DFT results

[revPBE] rhombohedral boron carbide (No. 166): isotropic shear modulus = 175 GPa, isotropic Young's modulus = 414 GPa, isotropic Poisson's ratio = 0.186, elastic constant C11 = 487 GPa, elastic constant C12 = 108 GPa, elastic constant C13 = 69.3 GPa; vs experiment: shear modulus 185 GPa (ceramic, density 2.50 g/cm3, ultrasonic velocity), Young's modulus 441 GPa (ceramic, hot pressed), Poisson's ratio 0.188 (ceramic, 298 K, hot-pressed, 97% purity, about 99% dense, unstressed, ultrasonic pulse-echo)
[r2SCAN+rVV10] Cr (chromium) (No. 229): isotropic shear modulus = 127 GPa, isotropic Young's modulus = 276 GPa, isotropic Poisson's ratio = 0.0914, elastic constant C11 = 320 GPa, elastic constant C12 = 9.3 GPa, elastic constant C13 = 9.3 GPa; vs experiment: shear modulus 115 GPa (293 K, isotropic aggregate), Young's modulus 289 GPa (293 K), Poisson's ratio 0.21 (isotropic), C11 348 GPa (bcc), C12 67.8 GPa (single crystal, 293 K)